First-principles data

1. SnSr2S3Se (Ama2), neutral Se-site vacancy, 28-atom simulation cell: LC-ωPBE calculated maximum gap around the Fermi energy 7.410 eV, calculated energy gap between occupied and unoccupied states 7.410 eV
2. CrCaF6 (R-3), neutral F-site vacancy, 32-atom simulation cell: HSE06 (remark: doubtful) calculated maximum gap around the Fermi energy 1.837 eV